[PBEsol+DMFT] TiC (titanium carbide) (space group Cmmm): Sommerfeld constant = 1.496 mJ/(mol K²); vs observed: TiC (B1 (NaCl type), Fm-3m): Sommerfeld coefficient 0.51 mJ/(mol K²)
[r2SCAN] Ca2Pd3AuAs4 (space group P-4m2): convex hull distance ΔE_hull = 77 meV/atom, energy of cohesion = 3.85 eV atom⁻¹, density of states at the Fermi level = 0.27 per eV per atom, bare linear specific-heat coefficient γb = 6.5 mJ/(mol K²), D_calc = 7.60 g/cm^3, spin-orbit-corrected formation energy per atom = -0.709 eV atom⁻¹
[PBEsol+DMFT] Ta4CoSi (space group I422): Sommerfeld constant = 15.876 mJ/(mol K²)
[PBEsol+DMFT] Hf2Ti2P (space group P-3m1): Sommerfeld constant = 12.065 mJ/(mol K²)
[PBEsol+DMFT] W2AgRh (space group Pmm2): Sommerfeld constant = 7.272 mJ/(mol K²)
[r2SCAN] TaNb4V (space group P4/mmm): convex hull distance ΔE_hull = 54 meV/atom, energy of cohesion = 6.37 eV atom⁻¹, density of states at the Fermi level = 1.22 per eV per atom, bare linear specific-heat coefficient γb = 17.28 mJ/(mol K²), D_calc = 9.55 g/cm^3, spin-orbit-corrected formation energy per atom = 0.018 eV atom⁻¹
[PBEsol+DMFT] WMoAl2 (space group Pmmm): Sommerfeld constant = 6.196 mJ/(mol K²)
[r²SCAN+U] SrLa3Mn3CrO12 (space group R3): entropy of lattice vibrations at 50 K = 28 J/(mol K), entropy of lattice vibrations at 100 K = 106 J/(mol K), entropy of lattice vibrations at 200 K = 278 J/(mol K), entropy of lattice vibrations at 298 K = 424 J/(mol K), entropy of lattice vibrations at 600 K = 732 J/(mol K), entropy of lattice vibrations at 1000 K = 978 J/(mol K)
[PBEsol+DMFT] MoCoGaC (space group P-3m1): Sommerfeld constant = 4.452 mJ/(mol K²)
[PBEsol+DMFT] LuNiSiN (space group P4/nmm): Sommerfeld constant = 4.120 mJ/(mol K²)
[r²SCAN+rVV10] YInBr6 (space group C2): entropy of lattice vibrations at 50 K = 73.6 J/(mol K), entropy of lattice vibrations at 100 K = 164.0 J/(mol K), entropy of lattice vibrations at 200 K = 284.8 J/(mol K), entropy of lattice vibrations at 298 K = 360.8 J/(mol K), entropy of lattice vibrations at 600 K = 498.4 J/(mol K), entropy of lattice vibrations at 1000 K = 599.2 J/(mol K)
[PBEsol+DMFT] A15 Mo3Ge (space group Pm-3n): Sommerfeld constant = 5.400 mJ/(mol K²)
[PBEsol+DMFT] Ti2Rh (space group I4/mmm), -3.6% biaxial strain parallel to (001): Sommerfeld constant = 3.570 mJ/(mol K²); vs observed: unstrained Ti2Rh (phase not stated): Sommerfeld coefficient 4.74 mJ/(mol K²) (low-temperature specific heat)
[r2SCAN] Cr2GaN (space group P63/mmc): convex hull distance ΔE_hull = 32 meV/atom, energy of cohesion = 4.11 eV atom⁻¹, density of states at the Fermi level = 0.48 per eV per atom, bare linear specific-heat coefficient γb = 4.52 mJ/(mol K²), D_calc = 6.70 g/cm^3; vs observed: density 6.82 g/cm³ (theoretical density from lattice parameters)
[r2SCAN] Ce2Zn3Ge6 (space group Cmcm): convex hull distance ΔE_hull = 0.0 meV/atom, energy of cohesion = 3.69 eV atom⁻¹, density of states at the Fermi level = 0.31 per eV per atom, bare linear specific-heat coefficient γb = 7.9 mJ/(mol K²), D_calc = 6.91 g/cm^3
[r2SCAN] Ba2Fe4AsP3 (space group Amm2): convex hull distance ΔE_hull = 5 meV/atom, energy of cohesion = 4.35 eV atom⁻¹, density of states at the Fermi level = 0.11 per eV per atom, bare linear specific-heat coefficient γb = 2.7 mJ/(mol K²), D_calc = 5.56 g/cm^3
[r2SCAN] La2MgAu4Zn3 (space group P-4m2): convex hull distance ΔE_hull = 39 meV/atom, energy of cohesion = 3.39 eV atom⁻¹, density of states at the Fermi level = 0.65 per eV per atom, bare linear specific-heat coefficient γb = 15.3 mJ/(mol K²), D_calc = 10.06 g/cm^3, spin-orbit-corrected formation energy per atom = -0.644 eV atom⁻¹
[r2SCAN] La2PdCu3 (space group Fmmm): convex hull distance ΔE_hull = 9 meV/atom, energy of cohesion = 4.32 eV atom⁻¹, density of states at the Fermi level = 0.74 per eV per atom, bare linear specific-heat coefficient γb = 10.44 mJ/(mol K²), D_calc = 7.54 g/cm^3
[PBEsol+DMFT] LaPdNiSb2 (space group P4/nmm): Sommerfeld constant = 4.850 mJ/(mol K²)
[r²SCAN+rVV10, harmonic] monazite-type CaSeO4 (space group P21/c): ratio of the frequencies just above and just below the lowest phonon gap in r2SCAN (1 for a gapless spectrum) = 1.05, phonon zero-point energy computed with the r2SCAN functional = 72.5 meV/atom, vib. entropy (298 K, r2SCAN) = 123.0 J/(mol K), harmonic volumetric specific heat at 298 K from r2SCAN with van der Waals corrections = 2.365 MJ/(m³·K)
[r2SCAN] Ba2Pd4Sb3P (space group P-4m2): convex hull distance ΔE_hull = 50 meV/atom, energy of cohesion = 3.97 eV atom⁻¹, density of states at the Fermi level = 0.54 per eV per atom, bare linear specific-heat coefficient γb = 12.7 mJ/(mol K²), D_calc = 7.78 g/cm^3, spin-orbit-corrected formation energy per atom = -0.822 eV atom⁻¹
[PBEsol+DMFT] NbO (niobium monoxide) (space group Pm-3m): Sommerfeld constant = 2.512 mJ/(mol K²); vs observed: Sommerfeld coefficient 2.48 mJ/(mol K²) (ordered defect NaCl)
[r²SCAN+U] Li2NiW2O8 (space group P-1): constant-volume heat capacity (Cv, 50 K) = 27 J/(mol K), constant-volume heat capacity (Cv, 100 K) = 86 J/(mol K), constant-volume heat capacity (Cv, 200 K) = 183 J/(mol K), constant-volume heat capacity (Cv, 298 K) = 237 J/(mol K), constant-volume heat capacity (Cv, 600 K) = 295 J/(mol K), constant-volume heat capacity (Cv, 1000 K) = 313 J/(mol K)
[r2SCAN] AgZn6Ga12 (space group R-3): convex hull distance ΔE_hull = 76 meV/atom, energy of cohesion = 2.34 eV atom⁻¹, density of states at the Fermi level = 0.28 per eV per atom, bare linear specific-heat coefficient γb = 12.5 mJ/(mol K²), D_calc = 6.62 g/cm^3
[r2SCAN] HfCrMn (space group Pm): convex hull distance ΔE_hull = 44 meV/atom, energy of cohesion = 4.41 eV atom⁻¹, density of states at the Fermi level = 0.63 per eV per atom, bare linear specific-heat coefficient γb = 4.44 mJ/(mol K²), D_calc = 9.92 g/cm^3, spin-orbit-corrected formation energy per atom = -0.055 eV atom⁻¹
[r2SCAN] Ba4Nb2WO12 (space group R3m): entropy of lattice vibrations at 50 K = 42 J/(mol K), entropy of lattice vibrations at 100 K = 139 J/(mol K), entropy of lattice vibrations at 200 K = 317 J/(mol K), entropy of lattice vibrations at 298 K = 458 J/(mol K), entropy of lattice vibrations at 600 K = 749 J/(mol K), entropy of lattice vibrations at 1000 K = 982 J/(mol K)
[r2SCAN] Co5Ir3 (space group C2/c): convex hull distance ΔE_hull = 34 meV/atom, energy of cohesion = 5.59 eV atom⁻¹, density of states at the Fermi level = 0.90 per eV per atom, bare linear specific-heat coefficient γb = 16.88 mJ/(mol K²), D_calc = 14.76 g/cm^3, spin-orbit-corrected formation energy per atom = 0.027 eV atom⁻¹
[r²SCAN+U] CrSn2O5 (space group P-1): convex hull distance ΔE_hull = 206 meV/atom, density of states at the Fermi level = 0.18 per eV per atom, bare linear specific-heat coefficient γb = 3.44 mJ/(mol K²), D_calc = 6.22 g/cm^3, spin-orbit-corrected formation energy per atom = -1.822 eV atom⁻¹
[PBEsol+DMFT] FeNi4In5 (space group P4/mmm): Sommerfeld constant = 42.05 mJ/(mol K²)
[r²SCAN+U] MgFeGeO4 (space group Imma): entropy of lattice vibrations at 50 K = 2.8 J/(mol K), entropy of lattice vibrations at 100 K = 18.9 J/(mol K), entropy of lattice vibrations at 200 K = 67.2 J/(mol K), entropy of lattice vibrations at 298 K = 112.7 J/(mol K), entropy of lattice vibrations at 600 K = 216.3 J/(mol K), entropy of lattice vibrations at 1000 K = 300.3 J/(mol K)
[r2SCAN] In6ReO12 (space group R-3): entropy of lattice vibrations at 50 K = 36 J/(mol K), entropy of lattice vibrations at 100 K = 118 J/(mol K), entropy of lattice vibrations at 200 K = 279 J/(mol K), entropy of lattice vibrations at 298 K = 416 J/(mol K), entropy of lattice vibrations at 600 K = 705 J/(mol K), entropy of lattice vibrations at 1000 K = 939 J/(mol K)
[PBEsol] Al2AsSb (space group P3m1): entropy S at T = 298.15 K = 124.08 J/(mol K)